CaCu3Sn4O12 [Im-3] / r2SCAN meta-GGA / computed hydrostatic deformation potential of the lowest direct gap (dE/d ln V) -6.81 eV / fractional change in magnetic moment per fractional change in volume 0.04 / K 201 GPa